Computed values

triclinic Pd₃S₈ (P1̄)
functional: r2SCAN meta-GGA
unit cell volume (Z = 1): 204.8 Å³

tetragonal GaInAg₂Te₄ (I4̄2m)
functional: HSE06 hybrid DFT
volume of the unit cell: 519.4 Å³
number of formula units Z: 2

orthorhombic CrNi₂S₄ (Imma)
functional: r2SCAN meta-GGA
volume of the conventional unit cell: 445.8 Å³
number of atoms in the cell: 28

monoclinic MgSrBaB₂S₆ (Cm)
functional: GGA-PBEsol
unit cell volume: 465.4 Å³
number of formula units Z: 2